DFT results

| compound | space group | experimental value | functional | result |
|---|---|---|---|---|
| Rb<sub>2</sub>MnBr<sub>6</sub> | No. 225 | - | r²SCAN+U | volumetric mass density 4.08 g/cm3; energy relative to the most stable decomposition products 34 meV per atom |
| LiSrCa<sub>3</sub>C<sub>6</sub>N<sub>3</sub> | No. 160 | - | r²SCAN | volumetric mass density 2.90 g/cm3; crystal binding energy relative to isolated atoms 5.57 eV per atom |
| NaLiFe<sub>2</sub>O<sub>4</sub> | No. 91 | - | r²SCAN+U | volumetric mass density 4.33 g/cm3; energy relative to the most stable decomposition products 41 meV per atom |
| Co<sub>7</sub>Ni | No. 187 | - | r²SCAN | volumetric mass density 9.20 g/cm3; energy relative to the most stable decomposition products 20 meV per atom; crystal binding energy relative to isolated atoms 4.71 eV per atom; density of states at the Fermi level 0.75 per eV per atom |
| LiMgIn5 | P4/mmm | - | r²SCAN | volumetric mass density 6.02 g/cm3; energy relative to the most stable decomposition products 51 meV per atom; crystal binding energy relative to isolated atoms 2.30 eV per atom; density of states at the Fermi level 0.36 per eV per atom |
| PbGa<sub>2</sub>Br<sub>4</sub> | No. 65 | - | r²SCAN+rVV10 | volumetric mass density 4.74 g/cm3; energy relative to the most stable decomposition products 123 meV per atom; crystal binding energy relative to isolated atoms 2.85 eV per atom |
| Rb<sub>5</sub>Na<sub>7</sub>Lu<sub>4</sub>F<sub>24</sub> | No. 3 | - | r²SCAN | volumetric mass density 4.56 g/cm3; energy relative to the most stable decomposition products 38 meV per atom; crystal binding energy relative to isolated atoms 4.77 eV per atom |
| KMnCl<sub>3</sub> (potassium manganese trichloride) | No. 62 | KMnCl3 (tetragonal perovskite): density = 2.67 g/cm³ (flotation in toluene) | r²SCAN+U+rVV10 | volumetric mass density 2.73 g/cm3; energy relative to the most stable decomposition products 7 meV per atom |
| LiMgGe | No. 216 | - | PBEsol | volumetric mass density 2.82 g/cm3; density of states at the Fermi level 0.55 per eV per atom |
| Ca<sub>2</sub>Sb | No. 139 | Ca2Sb (I4mm): density = 3.65 g/cm³ (single crystal) | optB86b-vdW | volumetric mass density 3.63 g/cm3; energy relative to the most stable decomposition products -14 meV per atom; density of states at the Fermi level 0.22 per eV per atom |
| KNa<sub>7</sub>Be<sub>4</sub>I<sub>16</sub> | No. 6 | - | r²SCAN | volumetric mass density 3.61 g/cm3; energy relative to the most stable decomposition products 12 meV per atom; crystal binding energy relative to isolated atoms 2.70 eV per atom |
| Ba<sub>2</sub>Fe<sub>2</sub>Al<sub>2</sub>H<sub>13</sub> | No. 1 | - | r²SCAN | volumetric mass density 4.03 g/cm3; energy relative to the most stable decomposition products 7 meV per atom; crystal binding energy relative to isolated atoms 3.00 eV per atom; density of states at the Fermi level 0.12 per eV per atom |
| Mn<sub>2</sub>FeTaO<sub>6</sub> | No. 146 | - | r²SCAN+U | volumetric mass density 6.59 g/cm3; energy relative to the most stable decomposition products 29 meV per atom |
| ZrCoAl5 | P4/mmm | - | r²SCAN | volumetric mass density 4.24 g/cm3; crystal binding energy relative to isolated atoms 4.55 eV per atom; density of states at the Fermi level 0.285 per eV per atom |
| Hf<sub>4</sub>Nb<sub>2</sub>N<sub>5</sub> | No. 166 | - | r²SCAN | volumetric mass density 12.00 g/cm3; crystal binding energy relative to isolated atoms 7.27 eV per atom; density of states at the Fermi level 0.36 per eV per atom |
| La3Th | P4/mmm | - | r²SCAN+rVV10 | volumetric mass density 7.80 g/cm3; energy relative to the most stable decomposition products 19 meV per atom; crystal binding energy relative to isolated atoms 4.74 eV per atom; density of states at the Fermi level 1.43 per eV per atom |
| BaSc<sub>2</sub>F<sub>8</sub> | No. 225 | - | r²SCAN | volumetric mass density 2.13 g/cm3; energy relative to the most stable decomposition products 236 meV per atom; crystal binding energy relative to isolated atoms 5.57 eV per atom |
| Mn<sub>7</sub>S<sub>2</sub>Cl<sub>10</sub> | No. 12 | - | r²SCAN+U | volumetric mass density 3.05 g/cm3; energy relative to the most stable decomposition products 44 meV per atom |
| NH4GaF4 | I-4c2 | - | r²SCAN+D4 | volumetric mass density 3.16 g/cm3; energy relative to the most stable decomposition products -34 meV per atom |
| CdIn<sub>2</sub>I<sub>4</sub> | No. 121 | - | r²SCAN+rVV10 | volumetric mass density 5.37 g/cm3; energy relative to the most stable decomposition products 37 meV per atom; crystal binding energy relative to isolated atoms 2.34 eV per atom |
| KVO<sub>2</sub> | No. 122 | - | r²SCAN+U | volumetric mass density 3.23 g/cm3; energy relative to the most stable decomposition products 79 meV per atom |
| RbLaO<sub>2</sub> | No. 166 | - | r²SCAN | volumetric mass density 5.38 g/cm3; energy relative to the most stable decomposition products -102 meV per atom; crystal binding energy relative to isolated atoms 5.42 eV per atom |
| strontianite (strontium carbonate) | - | density = 3.7 g/cm³ (strontianite) | r²SCAN+rVV10 | volumetric mass density 3.87 g/cm3; energy relative to the most stable decomposition products -465 meV per atom; crystal binding energy relative to isolated atoms 6.15 eV per atom |
| Ruddlesden-Popper Ba<sub>2</sub>ZrO<sub>4</sub> | No. 139 | - | r²SCAN+rVV10 | volumetric mass density 6.08 g/cm3; energy relative to the most stable decomposition products -8 meV per atom; crystal binding energy relative to isolated atoms 6.57 eV per atom |